{"formula": "Zr2SnSe5", "sg": "P3m1", "xc": "HSE06", "calculated least direct gap [eV]": 1.04, "calculated band gap with spin-orbit coupling [eV]": 0.27}
{"formula": "MgInGaS4", "sg": "Imma, No. 74", "xc": "HSE06", "calculated least direct gap [eV]": 1.84, "calculated band gap with spin-orbit coupling [eV]": 1.84}
{"formula": "Ba2AtBrF2", "sg": "P4mm", "xc": "HSE06", "calculated least direct gap [eV]": 5.05, "calculated band gap with spin-orbit coupling [eV]": 4.17, "calculated least direct gap with spin-orbit coupling [eV]": 4.17}
{"formula": "schafarzikite-type MgSb2O4", "xc": "HSE06", "calculated least direct gap [eV]": 3.48, "density [g/cm³]": 5.08, "energy above competing phases [meV/atom]": -46, "measured": "density = 5.09 g/cm³"}
{"formula": "N2S3O2", "sg": "C2/c", "xc": "HSE06", "calculated least direct gap [eV]": 2.30, "calculated band gap with spin-orbit coupling [eV]": 2.15}
{"formula": "RaTi2O5", "sg": "C2", "xc": "HSE06", "calculated least direct gap [eV]": 4.18, "calculated band gap with spin-orbit coupling [eV]": 3.75}
{"formula": "In2VCl2F2", "sg": "C2/m, No. 12", "xc": "HSE06", "calculated least direct gap [eV]": 2.02}
{"formula": "CsBa2PuO6", "sg": "P2_1/c, No. 14", "xc": "HSE06", "calculated least direct gap [eV]": 3.30}